First-principles data

ScVPSb (P63mc); PET-MAD-S 1.6 (machine-learned potential); volume of the unit cell: 148.3 Å³; number of formula units Z: 2